wurtzite zinc monoxide, substitutional magnesium on the zinc site complexed with a vacancy on the oxygen sublattice (Mg_Zn–V_O) by HSE06 hybrid DFT (remark: shallow levels aren't counted) → highest stable charge 2 e, lowest stable charge 0 e